compound; symmetry; method; result
ordered Hg0.25Zn0.75S; P3m1; GGA-PBEsol; "volume of the unit cell (8 atoms) 165.4 Å³; volume per atom 20.68 Å³"
AgSb2; P2_1/c; MACE-MPA-0 (machine-learned potential); volume of the unit cell (Z = 4) 368.0 Å³
AgZn2Ga; R3m; HSE; volume of the unit cell (hexagonal axes, 12 atoms) 197.9 Å³
BaCu2As2; I4/mmm; SevenNet-0 (machine-learned potential); "volume of the unit cell 208.9 Å³; number of atoms in the cell 10"